Within HSE06+SOC, CB electrons in Hf7Sr2O16 [No. 148] is found to have a thermoelectric power at 600 K and a carrier density of 1e+18 cm⁻³ of -755 μV K⁻¹, a thermoelectric power at 600 K and a carrier density of 1e+19 cm⁻³ of -557 μV K⁻¹, a thermoelectric power at 600 K and a carrier density of 1e+20 cm⁻³ of -358 μV K⁻¹ and a thermoelectric power at 600 K and a carrier density of 1e+21 cm⁻³ of -164 μV K⁻¹. Cu2TbLiP2 [No. 164] was studied in r²SCAN, where its CIELAB lightness L* equals 71, its CIELAB a* (+ red, − green) equals 2, its CIELAB b* equals 0.00 and its C* value in CIELAB color space equals 2. Within HSE06+BSE, Sr2AlNbO6 [Fm-3m] (-0.5% biaxial strain in the (110) plane) is found to have an Eb (lowest direct exciton) of 0.715 eV and a refractive index at λ = 589 nm from the Bethe–Salpeter equation of 2.196. Within r²SCAN, Co3Ge [No. 225] is found to have a Co 3d orbital occupancy per atom of 7.9, a centroid of the occupied Co 3d PDOS (EF = 0) of -2.58 eV, a Ge 4s orbital occupancy per atom of 1.4, a centroid of the occupied Ge 4s PDOS (EF = 0) of -10.28 eV, a Ge 4p orbital occupancy per atom of 3.3 and a centroid of the occupied Ge 4p PDOS (EF = 0) of -4.95 eV.